Computed values

AlCa2N3Sr (space group P21/c, no. 14) was studied in r2SCAN, of the electrons alone, at long wavelengths, where its birefringence equals 0.040 and its refractive index equals 2.319.
La2MgO4 (space group Cmce, no. 64) was studied in r2SCAN, of the electrons alone, at long wavelengths, where its birefringence equals 0.113 and its refractive index equals 2.110.
BiCdS4Si (space group P4/nnc, no. 126) was studied in r2SCAN, of the electrons alone, at long wavelengths, where its birefringence equals 0.119 and its refractive index equals 2.439.